DFT results

ZrTiSn in I4/mmm by DFT (r2SCAN) -> mean Bader basin volume (Zr) 17.8 Å³, mean Bader basin volume (Ti) 14.7 Å³, mean Bader basin volume (Sn) 30.8 Å³
triclinic CaGe2O5, H_i defect by DD-RSH-CAM -> transition level above valence band (+1/-1) 5.55 eV, transition level below conduction band (+1/-1) 0.80 eV
monoclinic Li2TeO3 in C2/c, 300 K by r²SCAN+rVV10 -> cubic forces at classical thermal displacements percent of harmonic 19, four phonon percent of heat carrying phonons scattering 9, tunnelling percent of conductivity 5
orthorhombic Y3RuN in Cmcm by DFT (r2SCAN) -> mean Bader basin volume (Y) 16.9 Å³, mean Bader basin volume (Ru) 33.8 Å³, mean Bader basin volume (N) 16.2 Å³
hexagonal HfZrCSe in P-6m2 by vdW-DF-C09 -> density of states within about 0.2 eV of the Fermi level 0.188 states/eV per atom
orthorhombic Mg6ZnGa5 in Cmmm by DFT (r2SCAN) -> reflectance (450 nm) 79 %, reflectance (550 nm) 69 %, reflectance (633 nm) 74 %, reflectance (650 nm) 72 %
tetragonal Sr5In4Al in P4/mmm by DFT (r2SCAN) -> nearest neighbours (Sr–Al) 3.45 Å, nearest neighbours (Sr–In) 3.50 Å
orthorhombic perovskite BiInO3 in Pna21, 300 K by DFT (r2SCAN) -> median free path (heat carriers) 50 nm, median speed (heat carriers) 2.2 km/s, median lifetime (heat carriers) 17 ps
orthorhombic KNa2P in Pmmn by DFT-PBEsol -> lowest optical phonon at the zone centre (negative if imaginary) 48.20 cm⁻¹
tetragonal CsRb3Se2 in P-4m2 by r²SCAN+D3(BJ) -> energy of formation -1.28 eV per atom
orthorhombic Sr4CoHfO8 in Cmmm by r²SCAN+U -> density 6.19 g/cm³
cubic LiPtNiGa in F-43m by DFT-PBEsol -> energy of formation -0.53 eV per atom
Ni3CoSe2S2 in Cmm2 by DFT (r2SCAN) -> plasma frequency 2.89 eV, rms Fermi velocity 3.06 ×10⁵ m/s, resistivity times mean free path 19.3 ×10⁻¹⁶ Ω m², lowest plasma frequency 2.79 eV, highest plasma frequency 3.04 eV, resistivity times mean free path along best axis 17.3 ×10⁻¹⁶ Ω m²
monoclinic SrYAgTe3 in P21/m by r²SCAN+rVV10 -> energy above hull 0.0 meV/atom, cohesive energy 4.26 eV/atom, density 5.89 g/cm³, formation energy with spin-orbit coupling -1.420 eV/atom
tetragonal TiTaCu in P4/nmm by r²SCAN, from the optical spectrum -> plasma energy of the free electrons 5.24 eV
rhombohedral Mg4InGa2 in R-3m by DFT (r2SCAN) -> unscreened plasma energy of free electrons 5.38 eV, least unscreened plasma energy over polarisations 5.27 eV, lowest plasmon 12.03 eV, plasmonic quality −ε1/ε2 at 633 nm 0.83, sunlight absorbed by an opaque piece 25 %, daylight through a 10 nm film 11 %
rhombohedral AcBeH5 in R-3c by hybrid DFT (HSE06) -> theoretical least direct gap 3.72 eV, theoretical band gap with spin-orbit coupling 3.03 eV, theoretical least direct gap with spin-orbit coupling 3.72 eV
CuN4O10 in P21/m by r²SCAN+rVV10 -> net moment 0.00 μB per atom
trigonal Sr3SeS2 in P-3m1 by r²SCAN+rVV10 -> energy above hull 5 meV/atom, cohesive energy 4.90 eV/atom, density 3.98 g/cm³
AlSb/InAs1−xSbx (x = 0.1875) heterojunction on InAs(001) by HSE06+SOC -> electron barrier from the first layer into the second -1.302 eV, hole barrier from the first layer into the second -0.006 eV, theoretical first layer's gap 1.419 eV, theoretical second layer's gap 0.112 eV
tetragonal TiNi2Si3 in I4/mmm by DFT (r2SCAN) -> mean Bader charge (Ti) 1.51 e, mean Bader charge (Ni) -1.13 e, mean Bader charge (Si) 0.25 e
trigonal ZrTiCr4 in P-3m1 by DFT (r2SCAN) -> nearest neighbours (Cr–Cr) 2.41 Å, nearest neighbours (Ti–Cr) 2.75 Å, nearest neighbours (Zr–Cr) 2.94 Å
Ag2S3 in Fdd2 by r²SCAN+SOC (remark: The undoped crystal's own electrons and holes change the coefficient by 10 μV/K or more up to 10¹⁸ per cm³ at 900 K, and the second set's often at heavier doping and lower temperature too. Those values hang on the gap, and on giving electrons and holes the same relaxation time. r2SCAN usually makes a gap too narrow. HSE06 gives these bands a gap of 1.71 eV) -> undoped Seebeck coefficient with scattering by density of states (600 K) 612 μV/K, undoped Seebeck coefficient with scattering by density of states (900 K) 477 μV/K
tetragonal Mg3ZrPd4 in P4/mmm by DFT (r2SCAN) -> unscreened plasma energy of free electrons 5.28 eV, least unscreened plasma energy over polarisations 4.88 eV, lowest plasmon 12.02 eV, plasmonic quality −ε1/ε2 at 633 nm 0.79, sunlight absorbed by an opaque piece 30 %, daylight through a 10 nm film 37 %
Cs3MoF8 in Cmc21 by r²SCAN+U -> theoretical least direct gap 1.75 eV
trigonal CaMg2As2 in P-3m1, H_i defect by r²SCAN with HSE06 band edges -> transition level above valence band (+1/-1) 0.93 eV, transition level below conduction band (+1/-1) 0.98 eV
monoclinic RaP3 in C2/m by r²SCAN+rVV10 -> distance to the next valence band 0.40 eV
HoPO4 in I41/amd by DFT (r2SCAN) -> elastic constant C33 388 GPa, elastic constant C44 79.9 GPa, elastic constant C66 19.6 GPa
rhombohedral EuCuF6 in R-3 by hybrid DFT (HSE06) -> theoretical least direct gap 3.95 eV
orthorhombic NpH2Br6 in Pnnm by r²SCAN+rVV10 -> electron density of states mass 24 m_e, effective density of conduction states at 300 K 3e+21 per cm³, distance to the next conduction band of its spin 0.00 eV, hole mass 9.9 m_e, hole density of states mass 9.0 m_e, effective density of valence states at 300 K 6.7e+20 per cm³
monoclinic C13H17BrO5S in P21 by r²SCAN+rVV10 -> energy of formation -0.31 eV per atom
P42/nmc HfO2(101) on Fm-3m ZrO2(111) by r²SCAN+rVV10 with HSE06 band edges -> valence offset (film less substrate) -0.32 eV, conduction offset (film less substrate) 0.99 eV